| formula | symmetry | method | result |
|---|---|---|---|
| Al$_{4}$I$_{3}$La$_{8}$Ni$_{4}$ | #187 | PBEsol, quasi-harmonic to first order, at constant pressure | heat capacity at constant pressure at 300 K by PBEsol 471 J/(mol K) |
| Ba$_{3}$In$_{2}$P$_{4}$ | #58 | a learned potential, harmonic, on a structure that the potential relaxed and DFT didn't | upper edge divided by lower edge of the lowest-frequency gap in the phonon spectrum computed with a machine-learning force field (1 without a gap) 1.24; vibrational zero-point energy calculated with a machine learning force field 29.6 meV atom⁻¹; harmonic lattice entropy at 298 K from ML force field phonons 328.5 J/(mol K) |